According to EAM (force field), Ag$_{7}$Au$_{3}$ (C2/m) has a unit cell volume of 336.2 Å³ and a number of formula units Z of 2.

At the HSE06 hybrid DFT level, CaCl$_{6}$Si (Fm$\bar{3}$m) shows a unit cell volume (32 atoms) of 969.2 Å³.

At the r2SCAN+U level, C$_{2}$EuMnO$_{6}$ (R$\bar{3}$) shows a unit cell volume (hexagonal axes, Z = 3) of 363.3 Å³.

At the r2SCAN+D3 level, P-phase NaNbO3 (Pbcm) shows a unit cell volume (40 atoms) of 468.4 Å³ and a volume per atom of 11.71 Å³.

According to r2SCAN meta-GGA, Al$_{4}$As$_{4}$Ga$_{3}$N$_{3}$ (Imm2) has a unit cell volume of 473.2 Å³ and a number of atoms in the cell of 28.

At the r2SCAN+U level, ErFeO$_{3}$ orthoferrite shows a unit cell volume (20 atoms) of 221.2 Å³ and a volume per atom of 11.06 Å³.

At the DFT (PBEsol) level, Y2Rh5P2 (P4/mmm) shows a unit cell volume (9 atoms) of 141.1 Å³.

At the r2SCAN+rVV10 level, F$_{4}$OW (I4) shows a unit cell volume of 157.8 Å³ and a number of atoms in the cell of 12.